{"formula": "Mg2Ge5ZnO8", "sg": "P4mm, tetragonal", "case": "under an applied pressure of 0.5 GPa", "xc": "hybrid DFT (HSE06)", "lowest photon energy hν with α ≥ 10 μm⁻¹ [eV]": 3.856, "reflectance at 589 nm [%]": 16.71, "n at 589 nm": 2.383, "k at 589 nm": 0.000, "n at 193 nm": 2.146, "k at 193 nm": 1.546}
{"formula": "SnCoHf2", "sg": "P2_1/m, monoclinic", "xc": "mBEEF", "electronic density of states near the Fermi level (within about 0.4 eV) [states/eV per atom]": 0.753}
{"formula": "Ga5CsSb6", "sg": "P4_2/nnm, tetragonal", "xc": "hybrid DFT (HSE06)", "theoretical band gap [eV]": 1.01}
{"formula": "amorphous As50Te40Se10", "xc": "r2SCAN with HSE06's shift", "remark": "a learned potential made the glass", "refractive index n at λ = 1550 nm": 4.167}
{"formula": "C14H19NO3", "sg": "P2_1, monoclinic", "xc": "r2SCAN with spin–orbit coupling", "r²SCAN bandgap including SOC [eV]": 4.78}
{"formula": "MgRhRuTi", "sg": "F-43m, cubic", "case": "same cell size and shape as TiRuRhIn", "xc": "DFT-PBEsol", "electrical resistivity at 300 K [μΩ cm]": 14.3}
{"formula": "Zn2NiHf", "sg": "F-43m, cubic", "xc": "DFT (r2SCAN)", "ΔHf [eV atom⁻¹]": -0.29}
{"formula": "MgLa2Ca", "sg": "P4/mmm, tetragonal", "xc": "DFT (r2SCAN)", "shortest La–Mg distance [angstrom]": 3.42, "shortest Ca–La distance [angstrom]": 3.83}
{"formula": "NiTaSr2S5", "sg": "P2_1, monoclinic", "xc": "DFT (r2SCAN)", "mean Bader atomic volume of strontium [Å^3]": 18.0, "mean Bader atomic volume of nickel [Å^3]": 12.2, "mean Bader atomic volume of tantalum [Å^3]": 12.6, "mean Bader atomic volume of sulfur [Å^3]": 26.5}
{"formula": "I-42d MgGeP2(001) on P-4m2 InGaAs2(001) [zincblende (100)]", "xc": "r2SCAN+rVV10 with dielectric-dependent hybrid r2SCAN band edges", "remark": "not checked against measurements", "VBO (film relative to the substrate) [eV]": -0.82, "CBO (film relative to the substrate) [eV]": 0.85}
{"formula": "tetragonal K2HgO2(001) grown on cubic GaAs(110)", "xc": "r2SCAN+rVV10", "work of separation [J/m2]": 0.185, "closest atomic contact across the interface [angstrom]": 3.35, "interface dipole Δ [eV]": -0.803}
{"formula": "In8CoHo2 (101) surface", "sg": "P4/mmm, tetragonal", "case": "half a layer of In termination above In and Ho", "xc": "DFT (r2SCAN)", "average surface stress (fxx + fyy)/2 (positive in tension) [N/m]": 1.7}
{"formula": "FeMnNiZnSm2Ba2O10", "sg": "P-4m2, tetragonal", "xc": "r2SCANh", "remark": "4f moments left out", "maximum local moment m_max [μB]": 3.73, "energy change from FM to the most stable non-FM ordering [meV per magnetic atom]": -90}
{"formula": "SiO2", "sg": "P6_322, hexagonal", "case": "hole carriers", "xc": "r2SCAN with spin–orbit coupling", "max. power factor/τ (T = 300 K) [×10¹⁰ W/(m K² s)]": 20}
{"formula": "amorphous Zn27.3Si10.7W3.3O58.7", "xc": "r2SCAN+rVV10", "remark": "a learned potential made the glass; this method failed its lab check; its conductivities tend to be low", "Allen–Feldman κ at 100 K [W/m·K]": 0.374, "Allen–Feldman κ at 150 K [W/m·K]": 0.470, "Allen–Feldman κ at 200 K [W/m·K]": 0.531, "Allen–Feldman κ at 250 K [W/m·K]": 0.573, "Allen–Feldman κ at 400 K [W/m·K]": 0.644, "Allen–Feldman κ at 500 K [W/m·K]": 0.668}
{"formula": "In2GaAsSb2", "sg": "P-4m2", "case": "at 6 GPa", "xc": "DFT-PBEsol", "remark": "without LO-TO splitting", "top zone-centre optical mode [cm^-1]": 239}
{"formula": "Ga2CuSe4", "sg": "P-42m, tetragonal", "xc": "DFT (r2SCAN)", "copper 3d occupation number per atom": 9.6, "DOS-weighted average of E − EF over occupied Cu 3d states [eV]": -2.05, "gallium 4s occupation number per atom": 1.0, "DOS-weighted average of E − EF over occupied Ga 4s states [eV]": -7.28, "gallium 4p occupation number per atom": 1.7, "selenium 4p occupation number per atom": 4.5}
{"formula": "ZrPm2Cs2Se6", "sg": "C2/m, monoclinic", "xc": "r2SCAN+rVV10", "remark": "4f levels left out", "formation energy relative to the convex hull [meV per atom]": 12, "crystal density [g cm⁻³]": 4.94}
{"formula": "Pd3NiLi4O8", "sg": "C2/m, monoclinic", "xc": "r2SCAN+U", "E(VB) − E(VB−1) in the spin channel of the valence-band maximum [eV]": 0.07}
{"formula": "CuIn3P2Te2", "sg": "P-4m2", "xc": "optB88-vdW", "theoretical band gap [eV]": 0.00}
{"formula": "SrAuCuSi2", "sg": "I-4m2", "case": "Zn substituting for Cu, 1 in 5", "xc": "hybrid DFT (HSE06)", "electronic density of states near the Fermi level (within about 0.4 eV) [states/eV per atom]": 0.248}
{"formula": "AuRhCaSi2", "sg": "I-4m2, tetragonal", "xc": "DFT (r2SCAN)", "resistivity × MFP, worst axis [×10⁻¹⁶ Ω m²]": 13.9}
{"formula": "Cu2AgK2Cl6", "sg": "C2/m, monoclinic", "xc": "r2SCAN+U+rVV10", "dip position in the reflection spectrum [nm]": 470, "dip reflectivity R_dip [%]": 5}
{"formula": "ordered Ba2.5Ca0.5Mg2", "sg": "P4/mmm, tetragonal", "xc": "DFT (r2SCAN)", "density of electronic states at εF [per eV per atom]": 0.85}
{"formula": "Ca2Pt6P", "sg": "C2/m", "xc": "DFT (r2SCAN)", "imaginary part of the dielectric constant due to interband transitions at 3 eV": 13, "imaginary part of the dielectric constant due to interband transitions at 5 eV": 6.4}
{"formula": "SnSr5Ge2", "sg": "I4/mcm, tetragonal", "xc": "DFT (r2SCAN)", "optical dielectric constant (real part, 633 nm)": 17, "imaginary dielectric function ε2(633 nm)": 13}
{"formula": "AgKCsSb", "sg": "P2_1/m, monoclinic", "xc": "vdW-DF-cx", "atomic volume [Å^3/atom]": 36.7}
{"formula": "orthorhombic ZnGeN2", "sg": "Pna2_1, orthorhombic", "case": "under uniaxial strain of +2% in the [100] direction, other dimensions fixed", "xc": "DFT (r2SCAN)", "wavenumber of the lowest-lying optical phonon at the Brillouin zone centre (negative if imaginary) [cm^-1]": 130.3, "orientationally averaged electronic relative permittivity εr,∞": 5.599, "long-wavelength refractive index n∞ averaged over polarisation directions": 2.366, "expt.": "ZnGeN2 (Pna21): refractive index = 2.46 (film, at 632.8 nm, along c, ellipsometry)"}
{"formula": "GaN", "case": "complex of a nitrogen self-interstitial and a scandium dopant on a gallium site", "xc": "hybrid DFT (HSE06)", "remark": "shallow levels aren't counted", "most positive stable net charge [e]": 2, "lowest stable charge state [e]": -1}
{"formula": "Sn16Zn15IrSb32", "sg": "P-4, tetragonal", "xc": "HSEsol", "crystal density [g cm⁻³]": 5.88, "energy relative to the most stable decomposition products [meV per atom]": 47}
{"formula": "CuAg2KO2", "sg": "I4/mmm, tetragonal", "xc": "SevenNet-l3i5 (machine-learned potential)", "wavenumber of the lowest-lying optical phonon at the Brillouin zone centre (negative if imaginary) [cm^-1]": 46.99}
{"formula": "CuMg2GaS4", "sg": "I-42m", "xc": "DFT (r2SCAN)", "Frohlich constant for electrons": 0.513, "binding energy of the electron polaron [meV]": 25, "conduction-band polaron mass [mₑ]": 0.27, "hole–LO-phonon Fröhlich coupling αh": 1.56, "polaronic binding energy of a hole [meV]": 76, "mean longitudinal optical phonon energy [meV]": 48}